DFT results

non-crystalline Pb-Al-Bi-Te-O (cation ratio Pb:Al:Bi:Te = 26:17:12:45); r2SCAN+rVV10 (remark: a learned potential made the glass; this method failed its lab check; its conductivities tend to be low); AF thermal conductivity at 600 K 0.460 W/m·K
non-crystalline Na-doped SiO2 (24 cation % Na); r2SCAN+rVV10 (remark: a learned potential made the glass; the cells have voids; this method failed its lab check; its conductivities tend to be low); AF thermal conductivity at 600 K 1.05 W/m·K
non-crystalline Y-Hf-Zr-Si-O (cation ratio Y:Hf:Zr:Si = 55:20:20:5); r2SCAN+rVV10 (remark: a learned potential made the glass; this method failed its lab check; its conductivities tend to be low); AF thermal conductivity at 600 K 1.01 W/m·K
non-crystalline Sn-Ga-Ge-O (cation ratio Sn:Ga:Ge = 57:23:20); r2SCAN+rVV10 (remark: a learned potential made the glass; this method failed its lab check; its conductivities tend to be low); AF thermal conductivity at 600 K 0.879 W/m·K
non-crystalline Al/Si-doped In2O3 (6 cation % Al and 6 cation % Si); r2SCAN+rVV10 (remark: a learned potential made the glass; this method failed its lab check; its conductivities tend to be low); AF thermal conductivity at 600 K 0.836 W/m·K
amorphous As38Ge13Se49; r2SCAN+rVV10 (remark: a learned potential made the glass; this method failed its lab check; its conductivities tend to be low); AF thermal conductivity at 600 K 0.156 W/m·K
amorphous Ge38Se40Te22; r2SCAN+rVV10 (remark: a learned potential made the glass; this method failed its lab check; its conductivities tend to be low); AF thermal conductivity at 100 K 0.135 W/m·K; AF thermal conductivity at 150 K 0.143 W/m·K; AF thermal conductivity at 200 K 0.146 W/m·K; AF thermal conductivity at 250 K 0.148 W/m·K; AF thermal conductivity at 400 K 0.150 W/m·K; AF thermal conductivity at 500 K 0.150 W/m·K
non-crystalline GeTe6; r2SCAN+rVV10 (remark: a learned potential made the glass; this method failed its lab check; its conductivities tend to be low); AF thermal conductivity at 100 K 0.125 W/m·K; AF thermal conductivity at 150 K 0.128 W/m·K; AF thermal conductivity at 200 K 0.130 W/m·K; AF thermal conductivity at 250 K 0.130 W/m·K; AF thermal conductivity at 400 K 0.131 W/m·K; AF thermal conductivity at 500 K 0.131 W/m·K
non-crystalline Si-La-B-O (cation ratio Si:La:B = 54:40:6); r2SCAN+rVV10 (remark: a learned potential made the glass; this method failed its lab check; its conductivities tend to be low); AF thermal conductivity at 100 K 0.361 W/m·K; AF thermal conductivity at 150 K 0.471 W/m·K; AF thermal conductivity at 200 K 0.545 W/m·K; AF thermal conductivity at 250 K 0.598 W/m·K; AF thermal conductivity at 400 K 0.690 W/m·K; AF thermal conductivity at 500 K 0.723 W/m·K
non-crystalline Al-P-Na-O (cation ratio Al:P:Na = 62:25:13); r2SCAN+rVV10 (remark: a learned potential made the glass; this method failed its lab check; its conductivities tend to be low); AF thermal conductivity at 600 K 1.14 W/m·K
amorphous Ta54Y29Zr17 oxide; r2SCAN+rVV10 (remark: a learned potential made the glass; this method failed its lab check; its conductivities tend to be low); AF thermal conductivity at 600 K 0.947 W/m·K
amorphous Zr57Al32Nb11 oxide; r2SCAN+rVV10 (remark: a learned potential made the glass; this method failed its lab check; its conductivities tend to be low); AF thermal conductivity at 100 K 0.462 W/m·K; AF thermal conductivity at 150 K 0.678 W/m·K; AF thermal conductivity at 200 K 0.840 W/m·K; AF thermal conductivity at 250 K 0.958 W/m·K; AF thermal conductivity at 400 K 1.15 W/m·K; AF thermal conductivity at 500 K 1.21 W/m·K